r2SCAN meta-GGA run on MgZn2In2O6 [R3m], +2% biaxial strain in the (11-20) plane, other dimensions held finished: lowest optical phonon at the zone centre (negative if imaginary) = 57.06 cm⁻¹, mean electronic relative permittivity = 4.147, long-wavelength refractive index (mean over directions) = 2.037
r2SCAN+rVV10 run on C10H8I3InO2 [P-1] finished: energy above hull = 225 meV/atom, cohesive energy = 4.72 eV/atom, density = 2.90 g/cm³, formation energy with spin-orbit coupling = -0.195 eV/atom
HSE06 hybrid DFT run on ordered ZnSiAs0.5P1.5(001) surface [C2], outermost layer a half-occupied layer of As, subsurface Zn, from the bulk band edges finished: surface electron affinity = 3.3 eV
r2SCAN+rVV10 run on NaScSn2F8 [P-1] finished: nearest neighbours (Sc–F) = 1.99 Å, nearest neighbours (Sn–F) = 2.07 Å, nearest neighbours (Na–F) = 2.17 Å